Calculated properties

At the Stillinger-Weber (force field) level, wurtzite cadmium(II) selenide (No. 186) (under biaxial strain of -3% in the (0001) plane, other dimensions fixed) shows an elastic strain energy of 21.44 meV atom⁻¹ and a mean biaxial stress (tension positive) of -4.367 GPa.
According to MACE-MPA-0 (machine-learned potential), hexagonal beryllium (No. 194) (biaxially strained by +0.75% in the (10$\bar{1}$0) plane) has an elastic strain energy of 0.988 meV atom⁻¹ and a mean biaxial stress (tension positive) of 2.651 GPa.
At the PET-OMAD-S (machine-learned potential) level, AlBNAs (R3m) (+2.4% biaxial strain in the (10-10) plane, other dimensions held) shows an elastic strain energy of 15.74 meV atom⁻¹ and a mean biaxial stress (tension positive) of 8.056 GPa.
According to LAK, wurtzite InN (P63mc) (+1.5% biaxial strain in the (0001) plane, other dimensions held) has an elastic strain energy of 6.555 meV atom⁻¹ and a mean biaxial stress (tension positive) of 4.407 GPa.
According to GGA-PBEsol, monoclinic NaMgBO$_{3}$ (No. 15) (uniaxial strain ε = +0.5% along [100]) has an elastic strain energy of 0.159 meV atom⁻¹ and a longitudinal stress in uniaxial tension (+) or compression (−) of 0.996 GPa.
At the GGA-PBEsol level, Co2GeSi (P21) (+1.2% uniaxial strain along [001]) shows an elastic strain energy of 1.190 meV atom⁻¹ and a longitudinal stress in uniaxial tension (+) or compression (−) of 2.776 GPa.
According to rigid-ion Morse (force field), rhombohedral magnesium zinc oxide MgZnO$_{2}$ (No. 166) (biaxially strained by -2.4% in the (0001) plane) has an elastic strain energy of 13.15 meV atom⁻¹ and a mean biaxial stress (tension positive) of -9.847 GPa.
According to Stillinger-Weber (force field), 2H-zinc(II) sulfide (biaxially strained by +3% in the (0001) plane) has an elastic strain energy of 10.56 meV atom⁻¹ and a mean biaxial stress (tension positive) of 3.063 GPa.
According to Tersoff (force field), zinc blende SiGe (No. 216) (under biaxial strain of +1% in the (001) plane, other dimensions fixed) has an elastic strain energy of 2.605 meV atom⁻¹ and a mean biaxial stress (tension positive) of 1.921 GPa.
According to PET-MAD-S 1.6+D3(BJ) (machine-learned potential), rhombohedral Al$_{2}$NP (No. 160) (biaxially strained by -0.8% in the (0001) plane) has an elastic strain energy of 1.359 meV atom⁻¹ and a mean biaxial stress (tension positive) of -1.873 GPa.
According to PBE+D3, aluminium arsenide (uniaxial strain ε = +0.8% along [001]) has an elastic strain energy of 0.334 meV atom⁻¹ and a longitudinal stress in uniaxial tension (+) or compression (−) of 0.584 GPa.
According to AM05+SOC, tetragonal tin lead sulfide SnPb$_{2}$S$_{3}$ (No. 139) (uniaxial strain ε = -0.75% along [001]) has an elastic strain energy of 0.655 meV atom⁻¹ and a longitudinal stress in uniaxial tension (+) or compression (−) of -1.110 GPa.
According to GGA-PBEsol, antifluorite dirubidium selenide (biaxially strained by -2.25% in the (001) plane) has an elastic strain energy of 4.692 meV atom⁻¹ and a mean biaxial stress (tension positive) of -0.689 GPa.
At the MEAM (force field) level, alpha-titanium (biaxially strained by -1.5% in the (0001) plane) shows an elastic strain energy of 5.340 meV atom⁻¹ and a mean biaxial stress (tension positive) of -3.236 GPa.
According to rigid-ion Morse (force field), tetragonal nickel monoxide (No. 131) (uniaxial strain ε = -1% along [100]) has an elastic strain energy of 0.989 meV atom⁻¹ and a longitudinal stress in uniaxial tension (+) or compression (−) of -2.704 GPa.
At the PET-OMat-S (machine-learned potential) level, tetragonal barium trisulfide (No. 113) (under biaxial strain of -3% in the (110) plane, other dimensions fixed) shows an elastic strain energy of 14.11 meV atom⁻¹ and a mean biaxial stress (tension positive) of -3.137 GPa.
At the GGA-PBEsol level, trigonal Al$_{3}$AsSb$_{2}$ (No. 156) (biaxially strained by -3% in the (10$\bar{1}$0) plane) shows an elastic strain energy of 18.24 meV atom⁻¹ and a mean biaxial stress (tension positive) of -3.630 GPa.
At the RPBE level, zinc blende ZnO (biaxially strained by +0.75% in the (001) plane) shows an elastic strain energy of 0.422 meV atom⁻¹ and a mean biaxial stress (tension positive) of 0.730 GPa.
At the GGA-PBE level, rhombohedral Li$_{16}$Nb$_{2}$N$_{8}$O (No. 148) (biaxially strained by +0.75% in the (11$\bar{2}$0) plane) shows an elastic strain energy of 0.522 meV atom⁻¹ and a mean biaxial stress (tension positive) of 1.213 GPa.
According to PET-OMat-S (machine-learned potential), Ti3CN2 (P21/m) (-2% biaxial strain in the (001) plane) has an elastic strain energy of 13.57 meV atom⁻¹ and a mean biaxial stress (tension positive) of -11.40 GPa.
According to optB88-vdW, cubic rubidium bromide (No. 221) (under biaxial strain of +2% in the (001) plane, other dimensions fixed) has an elastic strain energy of 4.104 meV atom⁻¹ and a mean biaxial stress (tension positive) of 0.876 GPa.
At the PBE+D3(BJ) level, 2H-carborundum (No. 186) (under biaxial strain of -2.25% in the (10$\bar{1}$0) plane, other dimensions fixed) shows an elastic strain energy of 20.07 meV atom⁻¹ and a mean biaxial stress (tension positive) of -14.35 GPa.
At the LDA level, rhombohedral carbon (No. 166) (under biaxial strain of -3% in the (0001) plane, other dimensions fixed) shows an elastic strain energy of 67.67 meV atom⁻¹ and a mean biaxial stress (tension positive) of -43.60 GPa.
According to LDA, hexagonal SiSn (No. 186) (biaxially strained by +2.25% in the (0001) plane) has an elastic strain energy of 12.47 meV atom⁻¹ and a mean biaxial stress (tension positive) of 3.211 GPa.
According to AM05, CsBr2F (P4/mmm) (+2% biaxial strain in the (001) plane) has an elastic strain energy of 2.257 meV atom⁻¹ and a mean biaxial stress (tension positive) of 0.498 GPa.
At the LDA level, orthorhombic niobium molybdenum tin sulfide NbMoSn$_{2}$S$_{8}$ (No. 25) (biaxially strained by +0.75% in the (010) plane) (remark: doubtful: it includes the strain energy of another functional's geometry) shows an elastic strain energy of 1.266 meV atom⁻¹.
According to GGA-PBE, zinc blende boron nitride (uniaxial strain ε = -1.5% along [110]) has an elastic strain energy of 4.046 meV atom⁻¹ and a longitudinal stress in uniaxial tension (+) or compression (−) of -13.90 GPa.
At the revTPSS level, tetragonal InAl$_{2}$P$_{2}$As (No. 119) (biaxially strained by -3% in the (001) plane) shows an elastic strain energy of 14.85 meV atom⁻¹ and a mean biaxial stress (tension positive) of -3.492 GPa.
At the GFN1-xTB (tight binding) level, rock salt lead(II) telluride (biaxially strained by +1.5% in the (001) plane) shows an elastic strain energy of 12.49 meV atom⁻¹ and a mean biaxial stress (tension positive) of 4.220 GPa.
According to r2SCAN+D3(BJ), rock salt sodium bromide (uniaxial strain ε = +1% along [001]) has an elastic strain energy of 0.377 meV atom⁻¹ and a longitudinal stress in uniaxial tension (+) or compression (−) of 0.491 GPa.
At the GGA-PBE level, monoclinic lanthanum yttrium lutetium oxide La$_{2}$Y$_{3}$LuO$_{9}$ (No. 8) (biaxially strained by -1% in the (100) plane) shows an elastic strain energy of 2.331 meV atom⁻¹ and a mean biaxial stress (tension positive) of -2.406 GPa.
According to PET-OMat-S (machine-learned potential), Ge2SiC (P-4m2) (+3% biaxial strain in the (001) plane) has an elastic strain energy of 16.15 meV atom⁻¹ and a mean biaxial stress (tension positive) of 5.178 GPa.